Simulation summary

[r2SCAN] SrLaAuZn (P4mm): imaginary part of the dielectric constant due to interband transitions at 0.5 eV = 91, imaginary part of the dielectric constant due to interband transitions at 0.75 eV = 53, imaginary part of the dielectric constant due to interband transitions at 1 eV = 32, imaginary part of the dielectric constant due to interband transitions at 1.25 eV = 25, imaginary part of the dielectric constant due to interband transitions at 1.5 eV = 17, imaginary part of the dielectric constant due to interband transitions at 2 eV = 12
[r2SCAN+rVV10] Sr4LaSe5 (I4/mmm): imaginary part of the dielectric constant due to interband transitions at 3 eV = 0.17, imaginary part of the dielectric constant due to interband transitions at 5 eV = 6.2
[r2SCAN] HfCuAl (Imm2, #44): imaginary part of the dielectric constant due to interband transitions at 3 eV = 11, imaginary part of the dielectric constant due to interband transitions at 5 eV = 12